First-principles data

At the r2SCAN+SOC level, γ-Na2BeF4 in Pnma shows a spin-orbit-induced spin splitting in the valence band of 0.00 meV, a spin-splitting parameter α of the valence band of 0.00 eV Å, a SOC-induced conduction-band spin splitting of 0.00 meV and a SOC-induced spin-splitting parameter α (conduction band) of 0.00 eV Å. According to r2SCAN+SOC, Cs₃SrCu₂(SCN)₇ in I4̄2m has a spin-orbit-induced spin splitting in the valence band of 0.00 meV and a SOC-induced conduction-band spin splitting of 0.00 meV. At the r2SCAN+SOC level, LaCuMgS₃ in P2₁/m shows a spin-orbit-induced spin splitting in the valence band of 0.00 meV, a spin-splitting parameter α of the valence band of 0.00 eV Å, a SOC-induced conduction-band spin splitting of 0.00 meV and a SOC-induced spin-splitting parameter α (conduction band) of 0.00 eV Å. According to r2SCAN+SOC, selenium (Se) in P3₂21 has a spin-orbit-induced spin splitting in the valence band of 210 meV, a SOC-induced conduction-band spin splitting of 21 meV and a SOC-induced spin-splitting parameter α (conduction band) of 0.22 eV Å. According to r2SCAN+SOC, FrAg(NO₃)₂ in C2/m has a spin-orbit-induced spin splitting in the valence band of 0.00 meV, a spin-splitting parameter α of the valence band of 0.00 eV Å, a SOC-induced conduction-band spin splitting of 0.00 meV and a SOC-induced spin-splitting parameter α (conduction band) of 0.00 eV Å. At the r2SCAN+SOC level, C₁₃H₁₃FN₂O₃ in P1̄ shows a spin-orbit-induced spin splitting in the valence band of 0.00 meV, a spin-splitting parameter α of the valence band of 0.00 eV Å, a SOC-induced conduction-band spin splitting of 0.00 meV and a SOC-induced spin-splitting parameter α (conduction band) of 0.00 eV Å. At the r2SCAN+SOC level, Ag5(AsO4)Se in P4/nmm shows a spin-orbit-induced spin splitting in the valence band of 0.00 meV, a spin-splitting parameter α of the valence band of 0.00 eV Å, a SOC-induced conduction-band spin splitting of 0.00 meV and a SOC-induced spin-splitting parameter α (conduction band) of 0.00 eV Å. At the r2SCAN+SOC level, CsBaP₃ in C2/m shows a spin-orbit-induced spin splitting in the valence band of 0.00 meV, a spin-splitting parameter α of the valence band of 0.00 eV Å, a SOC-induced conduction-band spin splitting of 0.00 meV and a SOC-induced spin-splitting parameter α (conduction band) of 0.00 eV Å. According to r2SCAN+SOC, Ac2H2TeSe in P-3m1 has a spin-orbit-induced spin splitting in the valence band of 0.00 meV, a spin-splitting parameter α of the valence band of 0.00 eV Å, a SOC-induced conduction-band spin splitting of 0.00 meV and a SOC-induced spin-splitting parameter α (conduction band) of 0.00 eV Å. At the r2SCAN+SOC level, YB3O6 in Ibam shows a spin-orbit-induced spin splitting in the valence band of 0.00 meV, a spin-splitting parameter α of the valence band of 0.00 eV Å, a SOC-induced conduction-band spin splitting of 0.00 meV and a SOC-induced spin-splitting parameter α (conduction band) of 0.00 eV Å. At the r2SCAN+SOC level, aluminum phosphate (AlPO₄) in P1̄ shows a spin-orbit-induced spin splitting in the valence band of 0.00 meV, a spin-splitting parameter α of the valence band of 0.00 eV Å, a SOC-induced conduction-band spin splitting of 0.00 meV and a SOC-induced spin-splitting parameter α (conduction band) of 0.00 eV Å. According to r2SCAN+SOC, C₁₁H₁₅ClN₄ in P2₁ has a spin-orbit-induced spin splitting in the valence band of 3 meV and a SOC-induced conduction-band spin splitting of 0.00 meV. According to r2SCAN+SOC, Cs₂ZnGeCl₆ in Fm3̄m has a spin-orbit-induced spin splitting in the valence band of 0.00 meV, a spin-splitting parameter α of the valence band of 0.00 eV Å, a SOC-induced conduction-band spin splitting of 0.00 meV and a SOC-induced spin-splitting parameter α (conduction band) of 0.00 eV Å. According to r2SCAN+SOC, α-strontium uranate has a spin-orbit-induced spin splitting in the valence band of 0.00 meV, a spin-splitting parameter α of the valence band of 0.00 eV Å, a SOC-induced conduction-band spin splitting of 0.00 meV and a SOC-induced spin-splitting parameter α (conduction band) of 0.00 eV Å. At the r2SCAN+SOC level, FrAgCu2Se2 in C2/m shows a spin-orbit-induced spin splitting in the valence band of 0.00 meV, a spin-splitting parameter α of the valence band of 0.00 eV Å, a SOC-induced conduction-band spin splitting of 0.00 meV and a SOC-induced spin-splitting parameter α (conduction band) of 0.00 eV Å. According to r2SCAN+SOC, hafnium selenite (Hf(SeO₃)₂) in R3 has a spin-orbit-induced spin splitting in the valence band of 5 meV, a spin-splitting parameter α of the valence band of 0.09 eV Å and a SOC-induced conduction-band spin splitting of 170 meV.